Compound	Space group	lab value	Method	Phonon contribution to the entropy (T = 50 K) [J/(mol K)]	Phonon contribution to the entropy (T = 100 K) [J/(mol K)]	Phonon contribution to the entropy (T = 200 K) [J/(mol K)]	Phonon contribution to the entropy (T = 298 K) [J/(mol K)]	Phonon contribution to the entropy (T = 600 K) [J/(mol K)]	Phonon contribution to the entropy (T = 1000 K) [J/(mol K)]
tetragonal BaSr₂AlO₄F	I4/mcm	-	r2SCAN meta-GGA	15.3	60.3	148.5	216.9	357.3	468.0
monoclinic EuSnF₇	P2₁	-	r2SCAN meta-GGA	23.4	74.7	169.2	240.3	383.4	495.0
monoclinic Fe₂PdO₅	C2/c	-	r2SCAN+U	4.8	26.4	82.4	135.2	253.6	350.4
β-cadmium diphosphide (CdP2)	P4₃2₁2	-	r2SCAN meta-GGA	11.7	30.9	63.9	88.5	137.1	174.6
K4ZrTe4	P42/nmc	-	r2SCAN+rVV10	99.0	210.6	350.1	436.5	591.3	705.6
rock-salt LaS	Fm-3m	standard entropy 73.2 J/(mol K) (298.15 K)	r2SCAN+rVV10	7.4	23.0	48.8	66.8	100.4	125.6
BaCuSb	P63/mmc	-	r2SCAN+rVV10	21.0	56.1	102.6	131.4	183.0	221.1
rhombohedral ordered Ba₀.₅Ca₀.₅RuO₄	R3̄	-	r2SCAN meta-GGA	22.2	57.6	117.6	161.4	252.0	324.6